{"compound": "Ge2Si3", "space_group": "Imma", "method": "MACE-MPA-0 (machine-learned potential)", "unit-cell volume (20 atoms) [Å³]": 428.5}
{"compound": "trigonal ordered Hf₀.₈Zr₀.₂Se₂", "space_group": "P3̄m1", "method": "r²SCAN+D3(BJ)", "unit cell volume [Å³]": 377.5, "number of atoms in the cell": 15}
{"compound": "HMgOF", "space_group": "Pmn21", "method": "SevenNet-0+D3(BJ) (machine-learned potential)", "unit cell volume (Z = 2) [Å³]": 70.48, "volume per atom [Å³]": 8.809}
{"compound": "orthorhombic ZnAlPS", "space_group": "Pna2₁", "method": "r2SCAN meta-GGA", "unit cell volume [Å³]": 320.8, "number of formula units Z": 4}
{"compound": "Ba2Ag2Sn", "space_group": "C2/c", "method": "PET-MAD-S 1.6 (machine-learned potential)", "conventional cell volume (20 atoms) [Å³]": 618.6, "volume per atom [Å³]": 30.93}
{"compound": "monoclinic KSb", "space_group": "P2₁/c", "method": "SCAN", "cell volume [Å³]": 609.6, "number of atoms in the cell": 16}
{"compound": "beta1-NiZn", "method": "SevenNet-l3i5 (machine-learned potential)", "volume of the conventional unit cell (Z = 1) [Å³]": 24.15}
{"compound": "tetragonal dimanganese boride", "method": "B3LYP", "volume of the conventional unit cell [Å³]": 136.7, "number of formula units Z": 4, "volume per atom [Å³]": 11.39}
{"compound": "monoclinic InGe₂", "space_group": "C2/m", "method": "DFT-LDA", "unit cell volume (6 atoms) [Å³]": 122.5}
{"compound": "monoclinic Ta₃W₂C₅", "space_group": "C2/m", "method": "DFT (PBEsol)", "cell volume V (Z = 2) [Å³]": 213.3, "volume per atom [Å³]": 10.66}
{"compound": "tetragonal Au₂In₃Ag", "space_group": "P4̄m2", "method": "r²SCAN+SOC", "conventional cell volume [Å³]": 136.0, "number of formula units Z": 1, "volume per atom [Å³]": 22.67}
{"compound": "Ti4C2AsSe", "space_group": "P-6m2", "method": "DFT-LDA", "unit cell volume [Å³]": 102.7, "number of atoms in the cell": 8}